According to DFT-PBEsol, TaMnFe (space group #38) has a conventional cell volume of 299.4 Å³ and a number of atoms in the cell of 24.
According to PET-OMat-S (machine-learned potential), SnPbSi4Ge6 (space group #1) has a conventional cell volume (12 atoms) of 297.0 Å³.